{"formula": "MgPd14Zn", "sg": "P4/mmm", "xc": "r²SCAN", "ρλ along the worst axis [×10⁻¹⁶ Ω m²]": 10.0}
{"formula": "Mg₆Ni₁₆Ge₇", "sg": "No. 225", "xc": "r²SCAN", "percentage of the positive CTE contribution offset by negative-Grüneisen modes at 300 K (r2SCAN) [%]": 0.00, "direction-averaged CLTE at 300 K (full QHA with r2SCAN) [ppm/°C]": 13.7, "estimated high-temperature product of volumetric thermal expansion coefficient and isothermal bulk modulus (r2SCAN) [MPa/K]": 5.84}
{"formula": "Zr₂N₂Te", "sg": "No. 194", "case": "(0001)-oriented surface", "xc": "r²SCAN", "WF [eV]": 5.2}
{"formula": "Zr₂CoAl₃", "sg": "No. 166", "xc": "r²SCAN", "net spin moment [μ_B/atom]": 0.0}
{"formula": "CaYCuAu", "sg": "Amm2", "xc": "r²SCAN", "interband imaginary permittivity ε″ at 0.5 eV": 79, "interband imaginary permittivity ε″ at 0.75 eV": 63, "interband imaginary permittivity ε″ at 1 eV": 39, "interband imaginary permittivity ε″ at 1.25 eV": 29, "interband imaginary permittivity ε″ at 1.5 eV": 19, "interband imaginary permittivity ε″ at 2 eV": 9.5}
{"formula": "V₇Cr", "sg": "No. 139", "xc": "r²SCAN", "absorption cross section per particle volume (C_abs/V) for a small sphere immersed in water, 400 to 700 nm [μm²/μm³]": 10, "absorption cross section per particle volume (C_abs/V) for a small sphere immersed in water, 700 to 1350 nm [μm²/μm³]": 5.9}
{"formula": "LaPdSbO₆", "sg": "No. 163", "xc": "r2SCAN with spin–orbit coupling", "r2SCAN gap with SOC [eV]": 2.25}
{"formula": "Au5InTe", "sg": "P4/mmm", "xc": "HSE06", "calculated electronic band gap [eV]": 0.0}
{"formula": "Ca₂Ir₂Si", "sg": "No. 15", "xc": "r2SCAN with spin–orbit coupling", "remark": "The undoped crystal's own electrons and holes change the coefficient by 10 μV/K or more up to 10²¹ per cm³ at 300 K, up to 10²¹ at 600 K and up to 10²¹ at 900 K, and the second set's often at heavier doping and lower temperature too. Those values, of which some even have their sign reversed, hang on the overlap, and on giving electrons and holes the same relaxation time. HSE06 gives these bands no gap", "intrinsic Seebeck coefficient along the direction of highest electrical conductivity at 300 K [μV K⁻¹]": -13, "intrinsic Seebeck coefficient along the direction of highest electrical conductivity at 600 K [μV K⁻¹]": -23, "intrinsic Seebeck coefficient along the direction of highest electrical conductivity at 900 K [μV K⁻¹]": -30, "undoped Seebeck coefficient along the second-best conducting direction at 300 K [μV K⁻¹]": 1, "undoped Seebeck coefficient along the second-best conducting direction at 600 K [μV K⁻¹]": 2, "undoped Seebeck coefficient along the second-best conducting direction at 900 K [μV K⁻¹]": 6}
{"formula": "UPu₂N₄", "sg": "No. 55", "xc": "HSE06", "calculated electronic band gap [eV]": 0.9}
{"formula": "CrNi₆Cu", "sg": "No. 123", "xc": "r²SCAN", "enthalpy of formation [eV per atom]": 0.0}
{"formula": "SrCaMgP₂", "sg": "No. 36", "case": "conduction electrons", "xc": "HSE06 with spin–orbit coupling", "(PF/τ)_max (600 K, abs(S) ≥ 100 μV/K) [×10¹⁰ W/(m K² s)]": 10, "(PF/τ)_max (900 K, abs(S) ≥ 100 μV/K) [×10¹⁰ W/(m K² s)]": 22}
{"formula": "La₄GeBi₂", "sg": "No. 122", "xc": "r2SCAN+rVV10", "principal EFG component Vzz at the La site [×10²¹ V/m²]": 6.22, "asymmetry parameter η of the La EFG tensor": 1, "La NQCC (absolute value) [MHz]": 31.0, "highest NQR transition frequency for La [MHz]": 5.92, "principal EFG component Vzz at the Ge site [×10²¹ V/m²]": 6.39, "asymmetry parameter η of the Ge EFG tensor": 0.00}
{"formula": "VCo₃Be₂", "sg": "No. 63", "case": "double counting: fixed, bands: r2scan, kelvin: 600", "xc": "r2SCAN+DMFT at 600 K with a fixed double counting, paramagnetic", "energy gap from paramagnetic DMFT [eV]": 0.0, "mass renormalisation factor within DMFT": 1.30}
{"formula": "PbTi₂O₆", "sg": "No. 12", "xc": "HSE06", "high-frequency dielectric constant": 5.73, "refractive index n": 2.39, "birefringence": 0.163, "reflectance in the transparent region below the gap": 0.169, "electronic polarizability volume [Å³ per formula unit]": 15.8}
{"formula": "Ni₈RhS₈", "sg": "No. 225", "xc": "r²SCAN", "Ni 3d partial density of states at the Fermi level per eV per Ni atom": 0.87, "Rh 4d partial density of states at the Fermi level per eV per Rh atom": 0.56, "S 3p partial density of states at the Fermi level per eV per S atom": 0.56}
{"formula": "Cs₂KPdF₆", "sg": "No. 139", "xc": "r²SCAN", "dNN(Pd–F) [Å]": 1.97, "dNN(K–F) [Å]": 2.53, "dNN(Cs–F) [Å]": 3.19}
{"formula": "Be₂ZnH₆", "sg": "No. 72", "xc": "r²SCAN", "E_hull [meV per atom]": 31, "atomisation energy per atom [eV per atom]": 2.59, "density [g/cm^3]": 1.86}
{"formula": "Pt₃Cu₂In₃", "sg": "No. 63", "xc": "r²SCAN", "enthalpy of formation [eV per atom]": -0.4}
{"formula": "CaZn₇Al₅", "sg": "No. 44", "xc": "r²SCAN", "CIE 1976 lightness": 90, "a* coordinate in CIELAB color space": 0.00, "CIE b*": 0.00, "CIELAB chroma C*": 0.00}
{"formula": "LaNiAl₄Ge₂", "sg": "No. 166", "case": "-1% biaxial strain in the (0001) plane", "xc": "HSE06", "calculated electronic band gap [eV]": 0.0}
{"formula": "K₅H₄F", "sg": "No. 166", "case": "+2.4% shear strain between [0001] and [11-20]", "xc": "PBEsol", "lowest optical-branch frequency at the BZ center (negative for an imaginary mode) [cm^-1]": 49.09}
{"formula": "NiAuAl", "sg": "No. 107", "xc": "r²SCAN", "optical dielectric constant (real part, 633 nm)": -9.6, "imaginary permittivity ε″ at 633 nm": 12}
{"formula": "SrRuO₅", "sg": "No. 14", "xc": "r²SCAN", "max. atomic moment [μB]": 0.81, "spontaneous magnetization [T]": 0.22}